According to rev-vdW-DF2, SnO (Cmc21) has a volume of the conventional unit cell (Z = 8) of 287.2 Å³.
According to r²SCAN, InBiTeO6 (P-31c) has a volume of the conventional unit cell of 248.4 Å³ and a number of formula units Z of 2.
According to r²SCAN+rVV10, HgAsP (I212121) has a volume of the conventional unit cell (12 atoms) of 283.7 Å³.
At the HSE level, ZrB12 (Fm-3m) shows a volume of the conventional unit cell (Z = 4) of 400.4 Å³.
According to r²SCAN, Mo2Ho2C3 (C2/m) has a volume of the conventional unit cell of 204.3 Å³, a number of formula units Z of 2 and a volume per atom of 14.59 Å³.
At the r²SCAN+D3 level, CuBaTeF (P4/nmm) shows a volume of the conventional unit cell (Z = 2) of 180.4 Å³.
At the r²SCAN level, Bi4Ti3O12 (Aea2) shows a volume of the conventional unit cell of 997.1 Å³, a number of formula units Z of 4 and a volume per atom of 13.12 Å³.
At the PET-MAD-S 1.6 (machine-learned potential) level, LuCuSe2 (P3m1) shows a volume of the conventional unit cell (Z = 1) of 103.5 Å³.
At the r²SCAN level, PtCaGe (Pnma) shows a volume of the conventional unit cell (Z = 4) of 235.3 Å³.
According to r²SCAN, K4TeO5 (I4) has a volume of the conventional unit cell (Z = 2) of 356.4 Å³.
At the GFN1-xTB (tight binding) level, Ga5SbAs4 (I-4) shows a volume of the conventional unit cell (20 atoms) of 500.0 Å³.
At the r²SCAN level, Ga2SrAs2 (P2/m) shows a volume of the conventional unit cell of 487.6 Å³ and a number of formula units Z of 4.